Calculated properties

Ca<sub>2</sub>HfIr<sub>4</sub>Ge<sub>3</sub> in #115
functional: r2SCAN
states at the Fermi level per eV per atom of its element (Ca 3d): 0.32
states at the Fermi level per eV per atom of its element (Hf 5d): 0.51
states at the Fermi level per eV per atom of its element (Ir 5d): 0.36
states at the Fermi level per eV per atom of its element (Ge 4s): 0.051
states at the Fermi level per eV per atom of its element (Ge 4p): 0.30

La<sub>4</sub>BiTe<sub>2</sub>S in #10
functional: r²SCAN+rVV10
states at the Fermi level per eV per atom of its element (S 3p): 0.034

Y3AsTe2 in C2/m
functional: r²SCAN+rVV10
states at the Fermi level per eV per atom of its element (Y 4d): 0.69
states at the Fermi level per eV per atom of its element (As 4s): 0.005
states at the Fermi level per eV per atom of its element (As 4p): 0.048
states at the Fermi level per eV per atom of its element (Te 5s): 0.004
states at the Fermi level per eV per atom of its element (Te 5p): 0.072

Cu<sub>6</sub>AuAl in #187
functional: r2SCAN
states at the Fermi level per eV per atom of its element (Cu 3d): 0.088
states at the Fermi level per eV per atom of its element (Au 5d): 0.084
states at the Fermi level per eV per atom of its element (Al 3p): 0.44

NiRu<sub>5</sub>Ga<sub>6</sub> in #71
functional: r2SCAN
states at the Fermi level per eV per atom of its element (Ni 3d): 0.43
states at the Fermi level per eV per atom of its element (Ru 4d): 0.89
states at the Fermi level per eV per atom of its element (Ga 4s): 0.007
states at the Fermi level per eV per atom of its element (Ga 4p): 0.11

C11b Ti<sub>2</sub>Pd
functional: r2SCAN
states at the Fermi level per eV per atom of its element (Ti 3d): 0.61
states at the Fermi level per eV per atom of its element (Pd 4d): 0.20

Hf<sub>2</sub>CuGa<sub>2</sub> in #12
functional: r2SCAN
states at the Fermi level per eV per atom of its element (Hf 5d): 0.59
states at the Fermi level per eV per atom of its element (Cu 3d): 0.099
states at the Fermi level per eV per atom of its element (Ga 4s): 0.011
states at the Fermi level per eV per atom of its element (Ga 4p): 0.15

Ba<sub>5</sub>IrAg<sub>2</sub> in #15
functional: r2SCAN
states at the Fermi level per eV per atom of its element (Ba 5d): 0.59
states at the Fermi level per eV per atom of its element (Ir 5d): 0.12
states at the Fermi level per eV per atom of its element (Ag 4d): 0.015

ScHf2Pd4Si4 in Immm
functional: r2SCAN
states at the Fermi level per eV per atom of its element (Sc 3d): 1.11
states at the Fermi level per eV per atom of its element (Hf 5d): 0.56
states at the Fermi level per eV per atom of its element (Pd 4d): 0.33
states at the Fermi level per eV per atom of its element (Si 3p): 0.32

NiZn<sub>6</sub> in #63
functional: r2SCAN
states at the Fermi level per eV per atom of its element (Ni 3d): 0.37
states at the Fermi level per eV per atom of its element (Zn 3d): 0.006

Li<sub>3</sub>WRh<sub>4</sub> in #139
functional: r2SCAN
states at the Fermi level per eV per atom of its element (W 5d): 0.42
states at the Fermi level per eV per atom of its element (Rh 4d): 0.41

CeCr<sub>6</sub>S<sub>8</sub> in #148
functional: r2SCAN
states at the Fermi level per eV per atom of its element (Ce 5d): 0.058
states at the Fermi level per eV per atom of its element (Ce 4f): 0.093
states at the Fermi level per eV per atom of its element (Cr 3d): 0.34
states at the Fermi level per eV per atom of its element (S 3p): 0.072

Ti<sub>3</sub>Rh<sub>3</sub>Ge<sub>2</sub>Si in #189
functional: r2SCAN
states at the Fermi level per eV per atom of its element (Ti 3d): 1.73
states at the Fermi level per eV per atom of its element (Rh 4d): 0.90
states at the Fermi level per eV per atom of its element (Ge 4s): 0.046
states at the Fermi level per eV per atom of its element (Ge 4p): 0.16
states at the Fermi level per eV per atom of its element (Si 3p): 0.34

Ba<sub>2</sub>Rh<sub>3</sub> in #64
functional: r2SCAN
states at the Fermi level per eV per atom of its element (Ba 5d): 0.18
states at the Fermi level per eV per atom of its element (Rh 4d): 0.73

Sc<sub>3</sub>FeGe<sub>3</sub> in #12
functional: r2SCAN
states at the Fermi level per eV per atom of its element (Sc 3d): 0.57
states at the Fermi level per eV per atom of its element (Fe 3d): 0.73
states at the Fermi level per eV per atom of its element (Ge 4s): 0.009
states at the Fermi level per eV per atom of its element (Ge 4p): 0.15

La<sub>2</sub>Zn<sub>3</sub>Ge<sub>4</sub> in #64
functional: r2SCAN
states at the Fermi level per eV per atom of its element (La 5d): 0.36
states at the Fermi level per eV per atom of its element (La 4f): 0.12
states at the Fermi level per eV per atom of its element (Zn 3d): 0.018
states at the Fermi level per eV per atom of its element (Ge 4s): 0.036
states at the Fermi level per eV per atom of its element (Ge 4p): 0.48

ZnGa<sub>14</sub>Sn in #123
functional: r2SCAN
states at the Fermi level per eV per atom of its element (Zn 3d): 0.010
states at the Fermi level per eV per atom of its element (Ga 4s): 0.12
states at the Fermi level per eV per atom of its element (Ga 4p): 0.25
states at the Fermi level per eV per atom of its element (Sn 5s): 0.091
states at the Fermi level per eV per atom of its element (Sn 5p): 0.30

Ba4In2N in I41/amd
functional: r2SCAN
states at the Fermi level per eV per atom of its element (Ba 5d): 0.44
states at the Fermi level per eV per atom of its element (In 5s): 0.012
states at the Fermi level per eV per atom of its element (In 5p): 0.86
states at the Fermi level per eV per atom of its element (N 2p): 0.11

Ni2RhZn4 in I4/mmm
functional: r2SCAN
states at the Fermi level per eV per atom of its element (Ni 3d): 0.51
states at the Fermi level per eV per atom of its element (Rh 4d): 0.26
states at the Fermi level per eV per atom of its element (Zn 3d): 0.010

Hf<sub>2</sub>AuGa<sub>3</sub> in #8
functional: r2SCAN
states at the Fermi level per eV per atom of its element (Hf 5d): 0.78
states at the Fermi level per eV per atom of its element (Au 5d): 0.12
states at the Fermi level per eV per atom of its element (Ga 4s): 0.027
states at the Fermi level per eV per atom of its element (Ga 4p): 0.16

Ca2Rh5AlSi2 in P4/mbm
functional: r2SCAN
states at the Fermi level per eV per atom of its element (Ca 3d): 0.11
states at the Fermi level per eV per atom of its element (Rh 4d): 0.30
states at the Fermi level per eV per atom of its element (Al 3p): 0.18
states at the Fermi level per eV per atom of its element (Si 3p): 0.18

Li<sub>2</sub>IrO<sub>4</sub> in #12
functional: r2SCAN
states at the Fermi level per eV per atom of its element (Ir 5d): 0.61
states at the Fermi level per eV per atom of its element (O 2p): 0.20

SrRh<sub>2</sub>Bi<sub>2</sub> in #11
functional: r2SCAN
states at the Fermi level per eV per atom of its element (Sr 4d): 0.34
states at the Fermi level per eV per atom of its element (Rh 4d): 0.71
states at the Fermi level per eV per atom of its element (Bi 6s): 0.049
states at the Fermi level per eV per atom of its element (Bi 6p): 0.43

Pt<sub>2</sub>Ge<sub>3</sub> in #194
functional: r2SCAN
states at the Fermi level per eV per atom of its element (Pt 5d): 0.23
states at the Fermi level per eV per atom of its element (Ge 4s): 0.085
states at the Fermi level per eV per atom of its element (Ge 4p): 0.28